{"compound": "RaCdSiS4", "space_group": "Ama2", "method": "r2SCAN+rVV10", "hydrostatic piezoelectric coefficient d_h [pC/N]": 5.3, "minimum principal strain per unit electric field along the polar axis [pC/N]": -1.5, "highest piezoelectric charge constant in shear [pC/N]": 10.0, "k²_max (thickness-shear mode) [%]": 2.8}